First-principles data

compound  space group  case  theory  remark  result
K3Mn2USe6  C2/m  -  r2SCAN+rVV10  -  mean Bader charge (K) 0.79 e; mean Bader charge (Mn) 1.21 e; mean Bader charge (U) 2.03 e; mean Bader charge (Se) -1.13 e
marcasite-type RuSb2  -  -  HSE06 + spin-orbit coupling  -  undoped conductivity over relaxation time (300 K) 0.00011 ×10¹⁸ per Ω m s; undoped conductivity over relaxation time (600 K) 0.051 ×10¹⁸ per Ω m s; undoped conductivity over relaxation time (900 K) 0.55 ×10¹⁸ per Ω m s
V8N(100)/LaAsTe(001) stack  -  -  r2SCAN+rVV10  this method failed a lab check: work of separation  work of separation 2.75 J/m²
dreyerite (BiVO4)  -  Pt replacing vanadium, 1 of 6 replaced  r²SCAN  -  lattice constant a 7.284 Å; lattice constant c 6.547 Å; mean distance from the doped site to its 4 nearest neighbours 1.877 Å; change in volume per atom 1.093 %
In2CrF6  P-1  -  r2SCAN+U  without LO-TO splitting  top optical phonon 501 cm⁻¹
Np2O2IBr  P4mm  -  r2SCAN+rVV10  -  energy of formation -2.82 eV per atom
Co4Al13  C2/m  -  r²SCAN  -  mean Bader basin volume (Co) 27.8 Å³; mean Bader basin volume (Al) 9.7 Å³
AlN(0001)A/hexagonal MoTe2(0001) stack  -  -  r2SCAN+rVV10  -  shortest distance across 3.11 Å
orthorhombic-I HfO2  Pbca  -  r²SCAN  -  electron Frohlich coupling 2.49; electron polaron binding 202 meV; electron polaron mass 2.2 m_e; mean longitudinal polar phonon 78 meV
La3Hf2N6  I4/mmm  -  r²SCAN  -  permittivity at 633 nm (ε1) 7.4; permittivity at 633 nm (ε2) 2.2
AuSi2As4  I-42m  -  r²SCAN  -  reflectance (450 nm) 37 %; reflectance (550 nm) 44 %; reflectance (633 nm) 42 %; reflectance (650 nm) 42 %
Al6As5Sb  R3  neutral As vacancy (site 3 of 3), 48-site supercell, all Δμ = 0 relative to the elemental phases  GGA-PBEsol  -  defect formation energy 3.50 eV
Zr4GeTe4  C2/m  -  r2SCAN+rVV10  -  plasma frequency 2.24 eV; rms Fermi velocity 3.54 ×10⁵ m/s; resistivity times mean free path 37.4 ×10⁻¹⁶ Ω m²; lowest plasma frequency 1.20 eV; highest plasma frequency 3.18 eV; resistivity times mean free path along best axis 20.4 ×10⁻¹⁶ Ω m²
Hf4SbAsP2 (11-20)  P-6m2  3.7 Å thin film  PET-OMAD-S (machine-learned potential)  -  surface energy 1.36 J/m²
interface between Nb(110) and ζ-Fe2N-type W2C(111)  -  -  r2SCAN+rVV10  this method failed its lab check  work of separation 4.23 J/m²; work of adhesion (at most twice the metal's surface energy) 4.23 J/m²; contact angle 45 degrees
Cu3AuS2  P1  -  r²SCAN  -  r2SCAN gap without the coupling 0.56 eV
Ca2LaTaO6  R-3  +1.6% isotropic strain within the (0001) plane  GGA-PBEsol  -  lowest optical phonon at the zone centre (negative if imaginary) 117.7 cm⁻¹; mean electronic relative permittivity 4.434; long-wavelength refractive index (mean over directions) 2.106; birefringence (extraordinary less ordinary index) -0.018
CeIrI  P-3m1  -  r2SCAN+rVV10  -  energy of formation -1.17 eV per atom
TlHg2UF6  Fm-3m  -  HSE  -  calculated band gap 2.81 eV
Ba2MnTeO6  Fm-3m  at T = 300 K  r2SCAN+U  -  cubic forces at classical thermal displacements percent of harmonic 17; four phonon percent of heat carrying phonons scattering 13; tunnelling percent of conductivity 3
MgHfF6  Fm-3m  -  GGA-PBEsol  doubtful  hole mass (harmonic mean over directions) 3.397 m_e
SrMg2As2  P-3m1  -  r2SCAN+rVV10  -  bulk modulus 54 GPa
a-Se0.64Te0.19Ge0.17  -  -  r2SCAN+rVV10  a learned potential made the glass  density 4.540 g/cm³; Young's modulus 14.856 GPa; mean coordination 2.377; mean bond length 2.449 Å; formation energy -0.060 eV/atom
Er2Be2GeO7  P-42_1m  -  r²SCAN  signs depend on the cell's orientation  piezoelectric strain coefficient (d14) 3.7 pC/N; piezoelectric strain coefficient (d36) 1.9 pC/N